Task: estimate the r2SCAN result for the Y-Ru-Pt compound Y4Ru3Pt in Pmmm.
Answer: density of electronic states at ε_F 0.47 per eV per atom

Task: estimate the r2SCAN result for LaIn2Ge (lanthanum indium germanide) in P4mm.
Answer: density of electronic states at ε_F 0.31 per eV per atom